Compound; Space group; Theory; Longitudinal elastic wave velocity of the polycrystalline aggregate [km/s]; Polycrystalline shear wave velocity vs [km/s]; Elastic Debye temperature [K]
monoclinic Ni5O8; P2/m, no. 10; r²SCAN+U, from the elastic constants; 5.48; 3.32; 455
spinel ZnSc2S4; -; r²SCAN, from the elastic constants; 6.36; 3.37; 408